Computed values

GaAsO3 (space group C2/c); r2SCAN+rVV10; mean atomic volume: 12.5 A^3/atom
Bi2 Ge2 La5 (space group Cmce, No. 64); r2SCAN+rVV10; mean atomic volume: 32.1 A^3/atom
ZnHfBi (space group P4/nmm); DFT-PBEsol; mean atomic volume: 21.7 A^3/atom
Al1 Se8 W4 (space group F4̄3m, No. 216); DFT-r2SCAN; mean atomic volume: 20.6 A^3/atom